Simulation summary

Ca5Al2Sb6 (Pbam, #55), Sb vacancy defect (VSb), 4h site at (0.02, 0.4, 0.5) | r2SCAN+rVV10 with HSE06 band edges | unpaired electrons (charge +1) 0.00 | unpaired electrons (charge 0) 1 | unpaired electrons (charge -1) 0.00
α-Al2O3 (R-3c, #167), Zr replacing Al (ZrAl) | r2SCAN with HSE06 band edges | unpaired electrons (charge +1) 0.00 | unpaired electrons (charge 0) 1 | unpaired electrons (charge -1) 2
triclinic CaGe2O5, Cl replacing O (ClO), crystallographic site 2i, (x, y, z) = (0.38, 0.23, 0.07) | r2SCAN with HSE06 band edges | unpaired electrons (charge +1) 0.00 | unpaired electrons (charge 0) 1 | unpaired electrons (charge -1) 0.00
calcite-type ZnCO3, S replacing O (SO) | r2SCAN with HSE06 band edges (remark: further charges may be stable) | unpaired electrons (charge +1) 1 | unpaired electrons (charge 0) 0.00
Sr2Ge3O8 (C2/m), Ge vacancy, site 4h at 0 0.26 0.5 | r2SCAN with HSE06 band edges | unpaired electrons (charge +2) 0.00 | unpaired electrons (charge +1) 1 | unpaired electrons (charge 0) 2 | unpaired electrons (charge -1) 1 | unpaired electrons (charge -2) 0.00 | unpaired electrons (charge -3) 1
rutile HfO2, Sc replacing Hf (ScHf) | r2SCAN with HSE06 band edges (remark: further charges may be stable) | unpaired electrons (charge 0) 1 | unpaired electrons (charge -1) 0.00
AgGaGeS4 (I-4, #82), Ag vacancy defect (VAg) | r2SCAN with HSE06 band edges (remark: further charges may be stable) | unpaired electrons (charge 0) 1 | unpaired electrons (charge -1) 0.00
Sc11Nb3O24 (P1), interstitial Nb | r2SCAN with HSE06 band edges (remark: further charges may be stable) | unpaired electrons (charge +5) 0.00 | unpaired electrons (charge +4) 1 | unpaired electrons (charge +3) 2